Computed values

r²SCAN run on BaSrHf2O6 (Imm2) (remark: doubtful: two programs disagree under PBEsol) finished: hole mass (harmonic mean over directions) = 2.278 m_e
r²SCAN run on CuAsSe (Pnma, orthorhombic) finished: permittivity at 633 nm (ε1) = 12, permittivity at 633 nm (ε2) = 11